Calculated properties

At the DFT (r2SCAN) level, AlGa2Ru3 (space group Cmmm, #65) shows an interband ε_2 at 3 eV of 11 and an interband ε_2 at 5 eV of 5.5.

According to DFT (r2SCAN), BaCuSn3 (space group I4mm) has an interband ε_2 at 3 eV of 17 and an interband ε_2 at 5 eV of 5.9.